Simulation summary

Sc<sub>2</sub>O<sub>2</sub>S (scandium oxysulphide) (space group P6<sub>3</sub>/mmc, #194), holes; HSE06 + spin-orbit coupling; peak relaxation-time-normalized power factor at 300 K 13 ×10¹⁰ W/(m K² s); peak relaxation-time-normalized power factor at 600 K 33 ×10¹⁰ W/(m K² s); peak relaxation-time-normalized power factor at 900 K 50 ×10¹⁰ W/(m K² s)
Rb<sub>2</sub>LaYO<sub>4</sub> (space group P2/m, #10); CAM-B3LYP; G<sub>Hill</sub> 43.39 GPa; E<sub>Hill</sub> 110.0 GPa; highest zone-center phonon frequency of the computed cell 494.3 cm^-1; Poisson's ratio (Voigt–Reuss–Hill average) 0.268; longitudinal acoustic velocity (polycrystalline average) 5.140 km s⁻¹; polycrystalline transverse sound velocity 2.896 km s⁻¹